Calculated properties

According to r2SCAN meta-GGA, Zn3MoO6 (space group #113) has a V/N of 11.7 A^3/atom.